First-principles data

Crystal	Space group	Case	Functional	Sommerfeld parameter γ [mJ/(mol K²)]
monoclinic Co2Ni8Zn intermetallic	C2/m, no. 12	(100) face, d_slab = 6.1 Å	PBEsol+DMFT	335.4
hexagonal tantalum niobium vanadium nitride Ta3NbV2N6	P-6, no. 174	-	PBEsol+DMFT	7.34
tetragonal copper chromium selenide Cu2CrSe4	P-42m, no. 111	-	PBEsol+DMFT	1.883
monoclinic VSnS2Se2	P2/m, no. 10	sheet, 1L	PBEsol+DMFT	11.118
hexagonal Ta3Co2Ga3 intermetallic	P-62m, no. 189	-	PBEsol+DMFT	27.712
orthorhombic vanadium nickel phosphide V4Ni2P3	Amm2, no. 38	-	PBEsol+DMFT	25.038
orthorhombic cobalt germanide Co5Ge3	Cmmm, no. 65	(010) in-plane biaxial strain of +2.4%	PBEsol+DMFT	30.064
tetragonal hafnium zirconium titanium arsenide HfZrTi2As2	I4mm, no. 107	-	PBEsol+DMFT	8.106
tetragonal Ta4Mn intermetallic	I4/m, no. 87	(110) face, d_slab = 5.1 Å	PBEsol+DMFT	16.580
tetragonal zirconium nickel silicide ZrNi2Si2	I4/mmm, no. 139	under uniaxial strain of -0.75% in the [001] direction	PBEsol+DMFT	6.280
orthorhombic WRuIr2 intermetallic	Ama2, no. 40	-	PBEsol+DMFT	3.940
NaBaNb2O6	P4/mmm	-	PBEsol+DMFT	6.15
tetragonal IrNiSn4 intermetallic	P4/mmm, no. 123	(101) face, d_slab = 3.6 Å	PBEsol+DMFT	12.402
tetragonal lanthanum titanium tin carbide LaTi2SnC	P4/mmm, no. 123	-	PBEsol+DMFT	20.125
lanthanum iron silicide LaFe2Si	-	(11-20) film, ~8 Å thick, indexed on the ordered crystal's axes	PBEsol+DMFT	46.08
cubic WCr3 intermetallic	Fm-3m, no. 225	(110) face, d_slab = 6.2 Å	PBEsol+DMFT	14.772